Computed values

According to r2SCAN+U, SnV3O9 in Cc, monoclinic has a volume of the conventional unit cell (Z = 4) of 840.8 Å³ and a volume per atom of 16.17 Å³.